Sc₄AsSbPBi [P2/m, No. 10]; DFT-PBEsol; volume of the conventional unit cell (Z = 1): 177.7 Å³
HfSiC₂ [Pmc2₁, No. 26]; vdW-DF3-opt2; unit cell volume: 101.9 Å³; number of atoms in the cell: 8
Ta₆CoGe₂ [P6̄2m, No. 189]; DFT-PBE; unit cell volume: 149.9 Å³; number of atoms in the cell: 9
Ta2NbAl9 [C2/m]; DFT (LDA); unit-cell volume (24 atoms): 367.5 Å³; volume per atom: 15.31 Å³
Sr₂Co₂O₅ [Pnma, No. 62]; r2SCAN+U; conventional cell volume (Z = 4): 479.5 Å³
Sr₄Bi₂S [I4/mmm, No. 139]; PET-OMat-S (machine-learned potential); unit-cell volume: 539.8 Å³; number of atoms in the cell: 14
Al₄SbSiTe₃ [C2/m, No. 12]; r2SCAN+D4; conventional cell volume (Z = 8): 2147 Å³; volume per atom: 29.82 Å³
ordered Mg₀.₇₅Zn₀.₂₅Se [I4̄2m, No. 121]; AM05; volume of the unit cell: 418.7 Å³; number of atoms in the cell: 16
Cu2MgSiSeS3 [Cm]; DFT-r2SCAN; unit cell volume: 309.0 Å³; number of formula units Z: 2
Hf₄N₄At₃Br [Fmm2, No. 42]; PET-MAD-S 1.6+D3(BJ) (machine-learned potential); conventional cell volume (48 atoms): 1152 Å³
Mg₂Pd₇Sb₂ [Imm2, No. 44]; DFT-r2SCAN; unit cell volume (22 atoms): 368.9 Å³; volume per atom: 16.77 Å³
W4Re [R-3m]; DFT-PBEsol; volume of the conventional unit cell (hexagonal axes, Z = 3): 232.5 Å³